DFT results

orthorhombic Fe7Pt (Cmmm)
functional: PET-OMat-S (machine-learned potential)
unit-cell volume (16 atoms): 197.6 Å³

tetragonal BaIr2Si2 (I4/mmm)
functional: PBE
unit-cell volume: 205.9 Å³
number of formula units Z: 2

Zn6In2N (Fm-3m)
functional: HISS
unit-cell volume (Z = 4): 572.6 Å³
volume per atom: 15.91 Å³

Mo4AlSe8 (R3m)
functional: PBE
unit-cell volume (hexagonal axes): 815.5 Å³
number of formula units Z: 3

hexagonal S4TiW (P-6m2)
functional: r²SCAN+D3(BJ)
unit-cell volume (6 atoms): 110.8 Å³

trigonal CNTa2 (P3m1)
functional: MACE-MPA-0 (machine-learned potential)
unit-cell volume: 52.07 Å³
number of atoms in the cell: 4
volume per atom: 13.02 Å³

GdTeF (P4/nmm)
functional: SevenNet-l3i5+D3(BJ) (machine-learned potential)
unit-cell volume: 127.5 Å³
number of formula units Z: 2

tetragonal BFe5Si2 (I4/mcm)
functional: r²SCAN
unit-cell volume: 335.5 Å³
number of atoms in the cell: 32
volume per atom: 10.49 Å³

orthorhombic Au2GaSr (Pnma)
functional: r²SCAN
unit-cell volume (Z = 4): 354.6 Å³

cubic Mo3Ti (Fm-3m)
functional: HSE06
unit-cell volume (Z = 4): 245.6 Å³

orthorhombic CoRu3 (Imm2)
functional: PBEsol
unit-cell volume (8 atoms): 100.7 Å³

zircon-type lutetium(III) phosphate
functional: HSEsol
unit-cell volume: 270.5 Å³
number of formula units Z: 4

trigonal Br6MgRbSc (P-31c)
functional: r²SCAN+rVV10
unit-cell volume: 611.5 Å³
number of formula units Z: 2

Ti7TaC4 (R3m)
functional: optB88-vdW
unit-cell volume (hexagonal axes, Z = 3): 482.3 Å³
volume per atom: 13.40 Å³

tetragonal Al2TiZn (I4/mmm)
functional: SevenNet-l3i5 (machine-learned potential)
unit-cell volume: 125.8 Å³
number of atoms in the cell: 8

CaAs (P-62m)
functional: r²SCAN
unit-cell volume: 316.4 Å³
number of atoms in the cell: 12
volume per atom: 26.37 Å³